Computed values

According to PET-MAD-S 1.6 (machine-learned potential), NaTl2NbSe4 (space group I-42m, No. 121) has a unit-cell volume of 474.8 Å³ and a number of atoms in the cell of 16.

According to DFT-LDA, Rb2NbF4 (space group I4/mmm) has a volume of the conventional unit cell (Z = 2) of 238.1 Å³.